First-principles data

amorphous Al55Si26P19 oxide | r²SCAN+rVV10 (remark: a learned potential made the glass) | electronic dielectric constant 2.44 | static dielectric constant 6.17
amorphous As0.45Te0.29Se0.26 | r²SCAN+rVV10 (remark: a learned potential made the glass) | electronic dielectric constant 13.1 | static dielectric constant 21.6
amorphous Si43N29H28 at 2.331 g/cm³ | r²SCAN+rVV10 (remark: a learned potential made the glass) | electronic dielectric constant 5.87 | static dielectric constant 9.23
amorphous As44Sb17Si9Se30 | r²SCAN+rVV10 (remark: a learned potential made the glass) | electronic dielectric constant 12.4 | static dielectric constant 17.2
amorphous Te0.53Ge0.34Se0.13 | r²SCAN+rVV10 (remark: a learned potential made the glass) | electronic dielectric constant 15.7 | static dielectric constant 27.0
amorphous HfSiOx (Hf:Si = 70:30) | r²SCAN+rVV10 (remark: a learned potential made the glass) | electronic dielectric constant 3.64 | static dielectric constant 14.2
amorphous Si48Te52 | r²SCAN+rVV10 (remark: a learned potential made the glass) | electronic dielectric constant 9.56 | static dielectric constant 12.1
amorphous Al62La29Si9 oxide | r²SCAN+rVV10 (remark: a learned potential made the glass) | electronic dielectric constant 3.19 | static dielectric constant 13.2
amorphous Zn0.53Hf0.17Sn0.16In0.14Ox | r²SCAN+rVV10 (remark: a learned potential made the glass) | electronic dielectric constant 4.28 | static dielectric constant 16.7
amorphous Se0.45Ge0.37Si0.18 | r²SCAN+rVV10 (remark: a learned potential made the glass) | electronic dielectric constant 10.1 | static dielectric constant 14.6